Calculated properties

We ran r2SCAN+rVV10 on K2AgSnCl8 (No. 2) and found that its nearest-neighbour bond length d(Ag–Cl) is 2.37 angstrom, its nearest-neighbour bond length d(Sn–Cl) is 2.43 angstrom and its nearest-neighbour bond length d(K–Cl) is 3.01 angstrom.

When FeTiAsO6 (No. 163) is calculated with r2SCAN+U, the nearest-neighbour bond length d(As–O) is 1.83 angstrom, the nearest-neighbour bond length d(Ti–O) is 1.95 angstrom and the nearest-neighbour bond length d(Fe–O) is 2.07 angstrom.

We ran r2SCAN+U on Na6MnCl8 (Fm-3m) and found that its nearest-neighbour bond length d(Mn–Cl) is 2.57 angstrom and its nearest-neighbour bond length d(Na–Cl) is 2.79 angstrom.

When RbKCo2Se4 (No. 5) is calculated with r2SCAN+rVV10, the nearest-neighbour bond length d(Co–Se) is 2.30 angstrom, the nearest-neighbour bond length d(K–Se) is 3.41 angstrom and the nearest-neighbour bond length d(Rb–Se) is 3.45 angstrom.